First-principles data

Q: What does HSE06 hybrid DFT give for Rb4TiVF10 in C2/m?
A: The calculated energy band gap is 1.14 eV.

Task: estimate the BLYP result for the (101) surface plane of PtPd2Al in I4/mcm (t_film = 11.1 Å) (remark: doubtful: it includes the strain energy of another functional's geometry).
Answer: surface energy 0.87 J m-2

Task: estimate the SevenNet-0 (machine-learned potential) result for SnSi3 in Cm (+1.5% (001) biaxial strain) (remark: without LO-TO splitting).
Answer: highest-frequency Γ mode without LO–TO splitting 416 cm⁻¹

Task: estimate the r2SCAN with HSE06 band edges result for O vacancy in K2ZrSi3O9 in P63/m (site 6h at 0.48 0.39 0.25).
Answer: (2+/0) defect level above the top of the valence band 3.06 eV, (2+/0) defect level below the bottom of the conduction band 3.62 eV, acceptor ionization energy (0/-) 6.54 eV and (0/-) defect level below the bottom of the conduction band 0.13 eV

When Tm2S3 (cubic) is measured, the band gap is 2.43 eV.
Task: estimate the GW (G0W0 from r2SCAN) result for thulium(III) sulfide in C2/m (remark: 4f levels left out).
Answer: calculated energy band gap 3.26 eV

Experimentally, VO (cubic, defect NaCl type, Fm-3m) has a density of 5.76 g/cm³.
Task: estimate the r2SCAN+U result for VO in P21212.
Answer: mass per unit volume 5.57 g cm⁻³ and formation energy with respect to competing phases 363 meV per atom

Q: What does DFT-LDA give for AgPd in I41/amd?
A: The near-Fermi-level density of states (DOS, window half-width ≈ 0.2 eV) is 0.380 states/eV per atom.

In the lab, Tb2O3 (Ia-3) shows a density of 7.74 g/cm³ (cubic, theoretical density).
Q: What does r2SCAN meta-GGA give for cubic terbium(III) oxide (remark: 4f levels left out)?
A: The E above hull is 0.0 meV per atom and the mass per unit volume is 7.99 g cm⁻³.

Q: What does r2SCAN+D3(BJ) give for CdSnAsSb in R3m?
A: The near-Fermi-level density of states (DOS, window half-width ≈ 0.2 eV) is 0.035 states/eV per atom.

Task: estimate the r2SCAN meta-GGA result for Fe3Ni2Ir in Cmmm.
Answer: Fe 3d contribution to N(EF) in states per eV per Fe atom 0.69, Ni 3d contribution to N(EF) in states per eV per Ni atom 0.46 and Ir 5d contribution to N(EF) in states per eV per Ir atom 0.90

Q: What does HSE06 hybrid DFT give for InGaP2 in P-421m ((2+2) SL)?
A: The directionally averaged hole effective mass (harmonic mean) is 0.291 m_0.

Q: What does r2SCAN meta-GGA give for the (112) surface of Y4Hf3O12 in P-1 (ending in O over O and 4 O, from the bulk band edges)?
A: The surface electron affinity is 1.60 eV.

Task: estimate the r2SCAN meta-GGA result for Y2PdZn16 in R3m.
Answer: dip position in the reflection spectrum 570 nm and reflectivity at the dip wavelength 54 %

Task: estimate the r2SCAN meta-GGA result for ZrFe5Ga7 in Imm2.
Answer: Zr 4d contribution to N(EF) in states per eV per Zr atom 0.84, Fe 3d contribution to N(EF) in states per eV per Fe atom 0.65, Ga 4s contribution to N(EF) in states per eV per Ga atom 0.034 and Ga 4p contribution to N(EF) in states per eV per Ga atom 0.16

Task: estimate the r2SCAN+rVV10 result for the (110) surface of K3BP2 in C2/c (ending in KP over K, from the bulk band edges).
Answer: valence band maximum below the vacuum level 3.15 eV

Task: estimate the r2SCAN with HSE06 band edges result for the Lu_Ba defect in Ba3Lu4O9 in R3 (lattice site 3a (0 0 0.16), growth environment most favourable for its incorporation) (remark: further charges may be stable).
Answer: formation energy with the Fermi level at midgap -0.66 eV

Q: What does r2SCAN meta-GGA give for beta-magnesium sulfate?
A: The hole effective mass along b is 3.1 m_0 and the effective mass of holes in the a direction is 36 m_0.

Q: What does r2SCAN meta-GGA give for HfNiAs in P-6m2?
A: The EFG Vzz (Hf) is 1.33 ×10²¹ V/m², the Hf-site field-gradient asymmetry parameter is 0.00, the magnitude of e²qQ/h at the Hf site is 108 MHz, the highest ν_NQR(Hf) is 23.2 MHz, the EFG Vzz (Ni) is -2.28 ×10²¹ V/m² and the Ni-site field-gradient asymmetry parameter is 0.00.

Q: What does r2SCAN meta-GGA give for NaEuFeH6 in F-43m?
A: The E above hull is 3 meV per atom, the cohesive energy of the solid is 2.81 eV/atom and the mass per unit volume is 4.40 g cm⁻³.

Task: estimate the r2SCAN meta-GGA result for Y13Ru2 in P-1.
Answer: number of electrons outside the atoms per formula unit 0.94

Q: What does AM05 give for Zr2InZn6 in P6/mmm?
A: The near-Fermi-level density of states (DOS, window half-width ≈ 0.2 eV) is 0.496 states/eV per atom.

Q: What does r2SCAN+rVV10 give for SrPtSb2 in Cmcm?
A: The bandgap calculated with spin–orbit coupling (SOC) is 0.00 eV.

Task: estimate the r2SCAN meta-GGA result for Ba7Rh(BO3)6 in R-3.
Answer: per-axis rms displacement of Ba atoms from equilibrium at 298 K 0.100 Å, per-axis rms displacement of Rh atoms from equilibrium at 298 K 0.071 Å, per-axis rms displacement of B atoms from equilibrium at 298 K 0.089 Å and per-axis rms displacement of O atoms from equilibrium at 298 K 0.106 Å

Task: estimate the r2SCAN meta-GGA result for Mo6Co6C in Fd-3m.
Answer: number of 4d electrons per molybdenum atom in filled states 5.2, mean energy of the filled molybdenum 4d states measured from the Fermi level -2.84 eV, number of 3d electrons per cobalt atom in filled states 7.7, mean energy of the filled cobalt 3d states measured from the Fermi level -2.83 eV, number of 2p electrons per carbon atom in filled states 3.2 and mean energy of the filled carbon 2p states measured from the Fermi level -5.01 eV